First-principles data

ordered Ga0.5Al0.5P [P3m1, trigonal] / DFT-PBEsol / unit-cell volume (4 atoms): 81.14 Å³ / volume per atom: 20.29 Å³
ordered In0.25Ga0.25Al0.5P0.75As0.25 [Cm, monoclinic] / DFT-r2SCAN / unit-cell volume (16 atoms): 355.4 Å³
AgCu7 [P4/mmm, tetragonal] / OFR2 / unit-cell volume: 96.30 Å³ / number of formula units Z: 1 / volume per atom: 12.04 Å³
NbS6Sr2Ti [P4/mmm, tetragonal] / SevenNet-0 (machine-learned potential) / unit-cell volume: 219.0 Å³ / number of formula units Z: 1 / volume per atom: 21.90 Å³
As4BGa3 [Cm, monoclinic] / SevenNet-l3i5+D3(BJ) (machine-learned potential) / unit-cell volume (16 atoms): 317.4 Å³
B4ErV [Pbam, orthorhombic] / DFT-PBE / unit-cell volume: 236.9 Å³ / number of atoms in the cell: 24 / volume per atom: 9.870 Å³
AgCdCuSe4Si [I-4, tetragonal] / DFT-HSE06 / unit-cell volume: 387.4 Å³ / number of formula units Z: 2
NiO [Cmcm, orthorhombic] / r2SCAN+U / unit-cell volume (8 atoms): 85.04 Å³ / volume per atom: 10.63 Å³
Fe4NiPd4 [I4/mmm, tetragonal] / DFT-PBEsol / unit-cell volume: 232.2 Å³ / number of formula units Z: 2 / volume per atom: 12.90 Å³
HfVB2 [Pmn21] / PET-OMAD-S (machine-learned potential) / unit-cell volume: 86.13 Å³ / number of atoms in the cell: 8
Ca2IrO3 [Immm] / DFT-PBEsol / unit-cell volume (12 atoms): 153.7 Å³ / volume per atom: 12.81 Å³
Ag2CaGeSSe3 [P1, triclinic] / DFT-PBEsol / unit-cell volume (8 atoms): 186.3 Å³
F6FrTl5 [C2/m, monoclinic] / DFT-r2SCAN / unit-cell volume (24 atoms): 558.0 Å³
Ti3W [Cmcm] / DFT-r2SCAN / unit-cell volume (16 atoms): 264.4 Å³ / volume per atom: 16.52 Å³
C22H32CuF2N4O6 [P-1, triclinic] / r2SCAN+rVV10 / unit-cell volume: 555.4 Å³ / number of formula units Z: 1
As2InRh5 [Pbam, orthorhombic] / r2SCAN+rVV10 / unit-cell volume (16 atoms): 247.4 Å³ / volume per atom: 15.46 Å³